Task: estimate the PET-OMat-S (machine-learned potential) result for tetragonal vanadium cobalt silicide (VCoSi2) (P4/nmm).
Answer: unit cell volume (Z = 2) 98.95 Å³ and volume per atom 12.37 Å³

Q: What does PBEsol give for K2TaNbO6 (Fm-3m)?
A: The conventional cell volume is 506.7 Å³ and the number of formula units Z is 4.

Q: What does SCAN give for hexagonal SrZnOTe (P63mc)?
A: The unit cell volume is 186.6 Å³ and the number of formula units Z is 2.

Q: What does r²SCAN+rVV10 give for orthorhombic Au-Sn compound Au2Sn3 (Pnma)?
A: The volume of the conventional unit cell is 480.6 Å³, the number of atoms in the cell is 20 and the volume per atom is 24.03 Å³.

Task: estimate the r²SCAN result for hexagonal aluminum molybdenum carbide (AlMoC2) (P-6m2).
Answer: volume of the unit cell 45.95 Å³, number of atoms in the cell 4 and volume per atom 11.49 Å³

Q: What does HSE06 give for CuMg2InW4O16 (C2)?
A: The unit cell volume is 687.4 Å³ and the number of formula units Z is 2.

Q: What does r²SCAN give for orthorhombic NbFe10Co16Ni8Ga13 (Pmm2)?
A: The unit cell volume (48 atoms) is 568.8 Å³.

Q: What does PBEsol give for rhombohedral sodium dysprosium sulfide (NaDyS2) (R-3m)?
A: The cell volume V (hexagonal axes) is 263.9 Å³ and the number of atoms in the cell is 12.